Computed values

Compound, Symmetry, Case, Theory, Remark, Result
K2CuSb, Cmcm, -, r2SCAN+rVV10, -, bulk modulus 21 GPa
Y3Zn2Al7, R-3m, "neutral vacancy on the Y sublattice (V_Y) (20-fold site), 48-site supercell", HSE06, -, density of states within about 0.4 eV of the Fermi level 0.250 states/eV per atom
CaCdGa3, I-4m2, -, r2SCAN, -, density of states within about 0.4 eV of the Fermi level 0.211 states/eV per atom
TaZr2TiN4, Cmmm, -, MACE-MPA-0 (machine-learned potential), -, lowest optical phonon at the zone centre (negative if imaginary) -50.97 cm⁻¹
NiLi3, P4/mmm, -, PBEsol, -, elastic constant C13 21.14 GPa; elastic constant C33 47.18 GPa; elastic constant C44 11.53 GPa; Drude plasma energy (mean over directions) 5.737 eV; Drude plasma energy (in the basal plane) 6.378 eV; Drude plasma energy (along c) 4.172 eV
SrMgSbF, P4/nmm, F-on-Sb antisite defect (F_Sb), r2SCAN with HSE06 band edges, -, zero phonon line (hole capture at charge 0) 0.91 eV; relaxation energy (hole capture at charge 0) 0.46 eV; mean phonon energy (hole capture at charge 0) 27 meV; lower bound on the Huang Rhys factor (hole capture at charge 0) 16.6; classical barrier to nonradiative capture (hole capture at charge 0) 0.11 eV; emission peak if radiative (hole capture at charge 0) 0.45 eV
Na2PdSe2, Cmc21, -, r2SCAN, -, strongest infrared line 230 cm-1; strongest infrared line's intensity 198 km/mol; total infrared intensity 680 km/mol; highest polar longitudinal frequency 249 cm-1
BaSrMgSi2O7, P21, "La on Sr's site, in the growth that favours it most", r2SCAN with HSE06 band edges, further charges may be stable, formation energy with Fermi level at valence band top (charge +1) -4.21 eV
RaPbSi2O6, Cmcm, T = 300 K, r2SCAN, -, cubic forces at classical thermal displacements percent of harmonic 13
BaVO3, C2221, -, r2SCAN+U, -, nearest neighbours (V–O) 1.81 Å; nearest neighbours (Ba–O) 2.80 Å
ZnPbSn2O6, R3, -, MACE-MPA-0 (machine-learned potential), without LO-TO splitting, highest zone-center phonon 657 cm-1
clinohedrite (CaZnSiO4·H2O), -, -, r2SCAN, signs depend on the cell's orientation, Pockels coefficient (r33) 0.31 pm/V; Pockels coefficient (r21) -0.29 pm/V; Pockels coefficient (r31) -0.22 pm/V; Pockels coefficient (r53) 0.02 pm/V
beta-nickel diphosphate, -, -, r2SCAN+U, -, formation energy -2.09 eV/atom
Ga2VO4, Imma, -, r2SCAN+U, -, volume 10.4 Å³/atom
Li2PbIrBr8, P2/m, -, r2SCAN+rVV10, -, magnetic moment 0.00 μB/atom
VMnGa2, P4/mmm, -, r2SCAN, -, field gradient Vzz (V) 2.74 ×10²¹ V/m²; field gradient's asymmetry (V) 0.00; quadrupole coupling size (V) 3.44 MHz; highest NQR line (V) 0.738 MHz; field gradient Vzz (Mn) 5.82 ×10²¹ V/m²; field gradient's asymmetry (Mn) 0.00
PdCoO2(0001) (R-3m) on top of RbLaO2(0001) (R-3m), -, -, r2SCAN+rVV10, -, shortest distance across 2.75 Å; interface dipole 6.05 eV
Pd5CuSb, P4/mmm, -, r2SCAN, -, resistivity times mean free path along worst axis 12.5 ×10⁻¹⁶ Ω m²
C12H6Li2O4 (dilithium naphthalenedicarboxylate), P21/c, "F substituting for O (F_O), defect on 4e at 0.1, 0.67, 0.57, at the chemical potentials of the phases the host would decompose to", r2SCAN+rVV10 with HSE06 band edges, further charges may be stable, formation energy with Fermi level at valence band top (charge +1) 0.65 eV; formation energy with Fermi level at valence band top (charge 0) 2.45 eV; formation energy with Fermi level at valence band top (charge -1) 6.41 eV
interface of AlxGa1−xN (x = 0.3125) with In0.0625Al0.6875Ga0.25N on a (0001) Al0.75Ga0.25N substrate, -, -, HSE06 + SOC, this method failed a lab check: barrier for holes, hole barrier from the first layer into the second 0.126 eV
ordered Ga0.8Al0.2Sb, R3m, 121Sb Mössbauer parameters, r2SCAN+rVV10, -, mean isomer shift against InSb 0.88 mm/s
NaTaSiO5, C2/c, -, r2SCAN, -, electron effective mass 1.40 m_e
chalcopyrite AGS, I-42d, N substituting for S (N_S), HSE06, -, transition level above valence band (0/-1) 0.61 eV; transition level below conduction band (0/-1) 1.66 eV
TlSr2SbO6, P21/c, -, r2SCAN, -, energy above hull 0.0 meV/atom; cohesive energy 4.66 eV/atom; density 7.08 g/cm³; formation energy with spin-orbit coupling -2.116 eV/atom